We ran DFT-HSE06 on MgSb<sub>2</sub>Si [I-42d] and found that its conventional cell volume is 481.3 Å³, its number of formula units Z is 4 and its volume per atom is 30.08 Å³.
When PdRa<sub>5</sub>Tl<sub>2</sub> [Fmmm] is calculated with DFT-r2SCAN, the cell volume V (64 atoms) is 2947 Å³.
When CaPmCuSe3 [P21/m] is calculated with r²SCAN+rVV10, the unit cell volume (12 atoms) is 294.7 Å³.
When CoIn [Pm-3m] is calculated with PET-OMat-S (machine-learned potential), the volume of the unit cell (2 atoms) is 30.51 Å³.
When TiLi2 [P6/mmm] is calculated with DFT-r2SCAN, the cell volume V (Z = 1) is 50.81 Å³.
We ran DFT-r2SCAN on HgMgS<sub>2</sub> [C2/m] and found that its cell volume is 193.0 Å³ and its number of formula units Z is 2.
When KMg<sub>4</sub>P<sub>3</sub> [R-3m] is calculated with PET-MAD-S 1.6 (machine-learned potential), the unit cell volume (hexagonal axes) is 557.5 Å³ and the number of atoms in the cell is 24.
When Co<sub>3</sub>LuO<sub>6</sub> [Pnma] is calculated with DFT-r2SCAN, the cell volume V is 748.8 Å³, the number of atoms in the cell is 80 and the volume per atom is 9.360 Å³.